Compound & Method & Interface separation energy [J/m²] & Closest atomic contact across the interface [Å] & Dipole potential step across the interface [eV] \\
\hline
Si (110) with a Sr3V2O8 (0001) overlayer, lattice match 3 & r²SCAN+rVV10 & 0.287 & 3.07 & -1.06 \\